DFT results

Ba$_{2}$CuTlO$_{5}$ (Tl-1201); MACE-MPA-0 (machine-learned potential); conventional cell volume 145.0 Å³; number of atoms in the cell 9
rhombohedral Ca1 Mn1 S2 in No. 166; DFT (r2SCAN); conventional cell volume (hexagonal axes) 242.3 Å³; number of atoms in the cell 12
tetragonal Li2 O2 Zn1 in No. 111; r²SCANh; conventional cell volume 101.4 Å³; number of atoms in the cell 10
zinc-blende SiGe; DFT (LDA); conventional cell volume 164.7 Å³; number of formula units Z 4